Computed values

Within LDA, trigonal Pd₂CuSn₂ [No. 164] is found to have a density of states within about 0.2 eV of the Fermi level of 0.285 states/eV per atom.
La6Mg23Se [Fm-3m] was studied in r2SCAN, where its plasma frequency equals 1.88 eV, its rms Fermi velocity equals 2.21 ×10⁵ m/s and its resistivity times mean free path equals 34.9 ×10⁻¹⁶ Ω m².
Within r²SCAN+rVV10, R3m InGaZnO₄(112̄0) with a Fm3̄m NaF(100) overlayer is found to have a work of separation of 0.700 J/m², a shortest distance across of 2.13 Å and an interface dipole of -1.90 eV.
monoclinic SrCa₂SnTe₄ [No. 10] was studied in GW (G₀W₀@r²SCAN), where its computed least direct gap equals 2.67 eV, its quasiparticle weight at valence top equals 0.78, its quasiparticle weight at conduction bottom equals 0.79, its computed band gap with spin-orbit coupling equals 2.53 eV and its computed least direct gap with spin-orbit coupling equals 2.55 eV.
cubic CoNi₃Mn₄ [No. 229] was studied in HSE06, where its net magnetic moment equals 2.39 μB per atom.
Y2ZrCo9 [R-3m] was studied in r2SCAN, where its plasma frequency equals 3.06 eV, its rms Fermi velocity equals 2.11 ×10⁵ m/s, its resistivity times mean free path equals 14.8 ×10⁻¹⁶ Ω m², its lowest plasma frequency equals 2.76 eV, its highest plasma frequency equals 3.58 eV and its resistivity times mean free path along best axis equals 12.6 ×10⁻¹⁶ Ω m².
tetragonal Nb₄Ir₄Ga₂BiSb [No. 82] (shear strain of +2.25% between the [110] and [001] directions) was studied in HSE06, where its mean distance to the nearest neighbour equals 2.583 Å, its shortest distance from Nb to its first shell of neighbours equals 2.534 Å and its longest distance from Nb to its first shell of neighbours equals 3.129 Å.
A defect pair of an As-on-Ga antisite and a substitutional Sn impurity at the Ga site (AsGa–SnGa) in gallium arsenide was studied in r2SCAN, where its transition level above valence band (+3/+2) equals -0.04 eV, its transition level above valence band (+2/+1) equals 0.35 eV and its transition level above valence band (+1/0) equals 1.12 eV.
orthorhombic IrPTe [No. 61] was studied in r2SCAN, where its elastic constant (C11) equals 355 GPa, its elastic constant (C12) equals 71.3 GPa, its elastic constant (C13) equals 77.3 GPa, its elastic constant (C22) equals 332 GPa, its elastic constant (C23) equals 70.8 GPa and its elastic constant (C33) equals 299 GPa.
tetragonal Ba₂Pd₃InSn₄ [No. 115] was studied in r2SCAN, where its interband ε2 (0.5 eV) equals 76, its interband ε2 (0.75 eV) equals 37, its interband ε2 (1 eV) equals 30, its interband ε2 (1.25 eV) equals 18, its interband ε2 (1.5 eV) equals 14 and its interband ε2 (2 eV) equals 15.
tetragonal Zr₂Ga [No. 140] was studied in r2SCAN, where its interband ε2 (3 eV) equals 11 and its interband ε2 (5 eV) equals 8.2.
Within PBEsol, tetragonal HfMnCu₄Ga₂ [No. 123] is found to have a net magnetic moment of 0.46 μB per atom.
tetragonal Nd₂BiN₂ [No. 139] was studied in r²SCAN+rVV10 (remark: 4f moments left out), where its net magnetic moment equals 0.35 μB per atom.
Within HSE06, monoclinic BaPm₂F₈ [No. 12] (remark: 4f levels left out) is found to have a computed band gap of 9.24 eV.
Within r2SCAN, Co2P on β-Ga2O3(-201) is found to have an interface energy of 1.76 J/m².
monoclinic In₇Ga₂Sn₂ [No. 12] was studied in r2SCAN, where its mean Bader basin volume (In) equals 25.9 Å³, its mean Bader basin volume (Ga) equals 21.8 Å³ and its mean Bader basin volume (Sn) equals 27.5 Å³.
tetragonal ordered AlP₀.₂₅As₀.₇₅ [No. 115] was studied in HSE06, where its computed band gap equals 2.02 eV.
trirutile-type nickel antimonate (at a temperature of 300 K) was studied in r²SCAN+U, where its median free path (heat carriers) equals 98 nm, its median speed (heat carriers) equals 3.8 km/s and its median lifetime (heat carriers) equals 23 ps.
Within HSE06+SOC, hole carriers in rhombohedral Ba₂CdB₆O₁₂ [No. 148] is found to have a Seebeck coefficient at 300 K (doping 1e+18 per cm³) of 725 μV/K, a Seebeck coefficient at 300 K (doping 1e+19 per cm³) of 527 μV/K, a Seebeck coefficient at 300 K (doping 1e+20 per cm³) of 329 μV/K and a Seebeck coefficient at 300 K (doping 1e+21 per cm³) of 134 μV/K.
A sheet of MgMn2O8 [P-3m1] (1 layer) was studied in LDA, where its surface ionization energy equals 8.64 eV.
orthorhombic VCrGe₂ [No. 65] was studied in r2SCAN, where its volume equals 16.4 Å³ per atom.
trigonal CuGa₁₅S₁₆ [No. 156] was studied in HSE06+D3, where its formation energy equals -0.69 eV per atom.
Within HSE06, trigonal EuAl₂Ge₂ [No. 164] is found to have a computed band gap of 0.00 eV.
CaAgAs [P-62m] was studied in r2SCAN, where its bulk modulus equals 67 GPa.